{"compound": "TiVO4", "space_group": "Pmc21", "system": "+1.5% biaxial strain in the (001) plane", "method": "HSE03", "magnetic moment per atom [μB per atom]": 0.17}
{"compound": "GaAl3O6", "space_group": "R-3", "system": "Al vacancy, site 6c at 0 0 0.43", "method": "hybrid DFT (HSE06)", "(3-/2-) CTL above the VBM [eV]": 2.37, "(3-/2-) CTL below the CBM [eV]": 4.51}
{"compound": "tetragonal Ba5Mg4Ag", "space_group": "No. 123", "method": "DFT (r2SCAN)", "EFG tensor eigenvalue V_zz for Ag [×10²¹ V/m²]": -2.55, "η of the EFG at Ag": 0.00}
{"compound": "cubic MnIrCoGe", "space_group": "No. 216", "system": "3 GPa", "method": "DFT (r2SCAN)", "lowest Γ-point phonon frequency excluding acoustic modes (imaginary reported as negative) [cm⁻¹]": 185.5}
{"compound": "hexagonal ZnMoN2(10-11) slab", "space_group": "No. 186", "method": "DFT (r2SCAN)", "remark": "may be polar", "E_surf [J/m^2]": 2.06}
{"compound": "tetragonal Pd2AuZn", "space_group": "No. 123", "method": "DFT (r2SCAN)", "bulk modulus B [GPa]": 163}
{"compound": "NpOF3", "space_group": "C2/m", "method": "r²SCAN+rVV10", "CBM effective mass [m0]": 18.00}
{"compound": "monoclinic KO3Br", "space_group": "No. 11", "method": "HSE06@PBE", "calculated smallest direct gap [eV]": 5.742}
{"compound": "monoclinic CuGaOS", "space_group": "No. 14", "method": "WC", "remark": "doubtful: the gap is so narrow that the bands may be inverted", "harmonic mean of the directional hole effective masses [m0]": 0.396}
{"compound": "orthorhombic Ba3Al2Sn3", "space_group": "No. 63", "method": "DFT (r2SCAN)", "EFG tensor eigenvalue V_zz for Al [×10²¹ V/m²]": 0.57, "η of the EFG at Al": 0.01, "absolute value of the nuclear quadrupole coupling constant of aluminum [MHz]": 2.02, "highest pure quadrupole resonance frequency of aluminum [MHz]": 0.607}
{"compound": "ScAl3C3", "space_group": "P63/mmc", "system": "Co on Sc's site", "method": "r²SCAN with HSE06 band edges", "remark": "further charges may be stable", "(2-/-) CTL above the VBM [eV]": 0.33, "(2-/-) CTL below the CBM [eV]": 0.41}
{"compound": "tetragonal Sc3Cu2Zn", "space_group": "No. 123", "method": "hybrid DFT (HSE06)", "average volume per atom [Å³ per atom]": 17.9}
{"compound": "orthorhombic Zn5Se2S2Te", "space_group": "No. 44", "method": "DFT (PBEsol)", "remark": "doubtful", "ε_∞ (isotropic average)": 7.300, "zero-frequency electronic refractive index (directional average)": 2.702}
{"compound": "rhombohedral CaBeAsH", "space_group": "No. 166", "method": "DFT (r2SCAN)", "average Bader volume per Ca atom [Å3]": 13.3, "average Bader volume per Be atom [Å3]": 2.8, "average Bader volume per As atom [Å3]": 35.6, "average Bader volume per H atom [Å3]": 11.1}
{"compound": "hexagonal CaIn2", "space_group": "No. 194", "method": "r²SCAN + spin-orbit coupling", "remark": "The undoped crystal's own electrons and holes change the coefficient by 10 μV/K or more up to 10²⁰ per cm³ at 300 K, up to 10²¹ at 600 K and up to 10²¹ at 900 K, and the second set's often at heavier doping and lower temperature too. Those values, of which some even have their sign reversed, hang on the overlap, and on giving electrons and holes the same relaxation time. r2SCAN can close a real gap. HSE06 gives these bands no gap", "σ_aa/τ at zero doping and T = 300 K [×10¹⁸ per Ω m s]": 100, "σ_aa/τ at zero doping and T = 600 K [×10¹⁸ per Ω m s]": 100, "σ_aa/τ at zero doping and T = 900 K [×10¹⁸ per Ω m s]": 110, "c-axis electrical conductivity per relaxation time σ/τ of the undoped material at room temperature [×10¹⁸ per Ω m s]": 44, "c-axis electrical conductivity per relaxation time σ/τ of the undoped material at 600 K [×10¹⁸ per Ω m s]": 46, "c-axis electrical conductivity per relaxation time σ/τ of the undoped material at 900 K [×10¹⁸ per Ω m s]": 50}
{"compound": "tetragonal MgGa4Al3", "space_group": "No. 123", "method": "DFT (r2SCAN)", "√⟨v_F²⟩ [10⁵ m/s]": 14.35}